{"compound": "Ag4O2N2S", "space_group": "Pna21", "method": "r²SCAN", "formation energy relative to the convex hull [meV/atom]": 397, "cohesive energy [eV atom⁻¹]": 3.33, "theoretical density [g cm⁻³]": 6.42}
{"compound": "AgMg2AlS4", "space_group": "I-42m", "method": "r²SCAN", "formation energy relative to the convex hull [meV/atom]": 9, "cohesive energy [eV atom⁻¹]": 4.00, "theoretical density [g cm⁻³]": 2.94}
{"compound": "C₁₃H₁₃Br₃O₃", "space_group": "P1̄, triclinic", "method": "r2SCAN+rVV10", "formation energy relative to the convex hull [meV/atom]": 275, "cohesive energy [eV atom⁻¹]": 4.64, "theoretical density [g cm⁻³]": 2.19}
{"compound": "3R-NiAgO₂", "method": "r2SCAN+U", "formation energy relative to the convex hull [meV/atom]": 0.0, "theoretical density [g cm⁻³]": 7.18}
{"compound": "BeSnP2", "space_group": "I-42d", "method": "r²SCAN", "formation energy relative to the convex hull [meV/atom]": 5, "cohesive energy [eV atom⁻¹]": 3.75, "theoretical density [g cm⁻³]": 3.96, "formation energy per atom including spin-orbit coupling [eV atom⁻¹]": -0.294}
{"compound": "NH₅Br₂", "space_group": "Imm2, orthorhombic", "method": "r2SCAN+rVV10", "formation energy relative to the convex hull [meV/atom]": 8, "cohesive energy [eV atom⁻¹]": 2.94, "theoretical density [g cm⁻³]": 2.37}
{"compound": "NaGe2O2(AsO4)", "space_group": "C2/c", "method": "r²SCAN", "formation energy relative to the convex hull [meV/atom]": 51, "cohesive energy [eV atom⁻¹]": 4.57, "theoretical density [g cm⁻³]": 4.41}
{"compound": "ordered EuI₁.₅Br₀.₅", "space_group": "P3m1, trigonal", "method": "r2SCAN+rVV10", "formation energy relative to the convex hull [meV/atom]": 40, "cohesive energy [eV atom⁻¹]": 3.72, "theoretical density [g cm⁻³]": 5.13, "formation energy per atom including spin-orbit coupling [eV atom⁻¹]": -1.931}